DFT results

DFT (r2SCAN) gives Ba2AuScO4 (P4/mmm) (at 300 K) a median free path ℓ of the phonons that carry heat of 8.0 nm, a median phonon group velocity (heat-carrying modes) of 2.6 km s⁻¹ and a median lifetime of the phonons responsible for heat conduction of 4.8 ps.
r2SCAN+rVV10 predicts that the (001) facet of SbN2F5 (Immm) (2 F termination above SbN2F) has an isotropic part of the surface stress tensor (positive for tension) of 0.0 N/m.
r2SCAN+rVV10 gives Rb2AgScI6 (Fm-3m) a 4p orbital population per Rb atom (occupied states) of 6.0, a band center ε_4p − E_VBM of occupied Rb states of -10.46 eV, a 4d orbital population per Ag atom (occupied states) of 9.9, a band center ε_4d − E_VBM of occupied Ag states of -2.82 eV, a 3d orbital population per Sc atom (occupied states) of 1.7 and a 5p orbital population per I atom (occupied states) of 5.5.
SevenNet-0 (machine-learned potential) gives Ag5Pt5Sn2 (Pmmm) a formation energy per atom of -0.1 eV atom⁻¹.